Co6 Ge3 Ti2 Zr1 (space group Immm); r²SCAN+rVV10; calculated E<sub>g</sub>: 0.00 eV
As1 O6 Sb1 U1 (space group Cm), two-dimensional crystal, 1-layer; rVV10; cleaving energy: 0.62 J m-2
MgPt2In (space group P4/mmm); DFT-PBEsol; frequency of the lowest Γ-point optical mode (negative values denote imaginary frequencies): 91.96 1/cm
C2 Se1 Te3 Y6 (space group C2/m); DFT-r2SCAN; shear elastic modulus: 52.8 GPa; modulus of elasticity: 130 GPa; Poisson's ratio: 0.23; density: 5.91 g/cc; bulk modulus of elasticity: 80.9 GPa; universal anisotropy index A^U: 0.19